First-principles data

Compound  Symmetry  Method  Result  experiment
Fe2HfSi  Fm-3m  DFT-r2SCAN  energy above hull (E_hull) 189 meV per atom; crystal binding energy relative to isolated atoms 5.41 eV per atom; crystallographic density Dx 10.54 g/cm3; formation energy with SOC -0.331 eV per atom  -
Tl2UBr6  P-1  r²SCAN+rVV10  energy above hull (E_hull) 7 meV per atom; crystal binding energy relative to isolated atoms 3.52 eV per atom; crystallographic density Dx 6.10 g/cm3; formation energy with SOC -1.307 eV per atom  -
TlInBrCl  R3m  r²SCAN+rVV10  energy above hull (E_hull) 83 meV per atom; crystal binding energy relative to isolated atoms 2.85 eV per atom; crystallographic density Dx 5.43 g/cm3; formation energy with SOC -0.859 eV per atom  -
BaBiAuSe3  P21/m  r²SCAN+rVV10  energy above hull (E_hull) 78 meV per atom; crystal binding energy relative to isolated atoms 3.73 eV per atom; crystallographic density Dx 7.60 g/cm3; formation energy with SOC -0.890 eV per atom  -
C7H17EuO11  P-1  r²SCAN+rVV10  energy above hull (E_hull) 60 meV per atom; crystal binding energy relative to isolated atoms 4.54 eV per atom; crystallographic density Dx 2.31 g/cm3  -
Cs2VCl6  I4/mmm  r²SCAN+U+rVV10  energy above hull (E_hull) 0.0 meV per atom; crystallographic density Dx 3.40 g/cm3  -
PaZrI6  P-31m  r²SCAN+rVV10  energy above hull (E_hull) 0.0 meV per atom; crystal binding energy relative to isolated atoms 3.81 eV per atom; crystallographic density Dx 5.46 g/cm3; formation energy with SOC -1.096 eV per atom  -
RbOsV2O8  C2/m  DFT-r2SCAN  energy above hull (E_hull) 6 meV per atom; crystal binding energy relative to isolated atoms 5.53 eV per atom; crystallographic density Dx 4.18 g/cm3; formation energy with SOC -2.119 eV per atom  -
TlPaTiO5  C2/c  DFT-r2SCAN  energy above hull (E_hull) 37 meV per atom; crystal binding energy relative to isolated atoms 6.47 eV per atom; crystallographic density Dx 6.75 g/cm3; formation energy with SOC -3.048 eV per atom  -
C7H5CaNO5  P21/c  r²SCAN+rVV10  energy above hull (E_hull) 181 meV per atom; crystal binding energy relative to isolated atoms 5.43 eV per atom; crystallographic density Dx 1.77 g/cm3  -
C7H7CuINO  P212121  r²SCAN+rVV10  energy above hull (E_hull) 218 meV per atom; crystal binding energy relative to isolated atoms 4.79 eV per atom; crystallographic density Dx 2.49 g/cm3; formation energy with SOC -0.143 eV per atom  -
IrAsS  Pca21  DFT-r2SCAN  energy above hull (E_hull) 0.0 meV per atom; crystal binding energy relative to isolated atoms 5.02 eV per atom; crystallographic density Dx 10.13 g/cm3; formation energy with SOC -0.694 eV per atom  IrAsS (pyrite-type derivative): density 10.23 g/cm³ (298 K, X-ray density)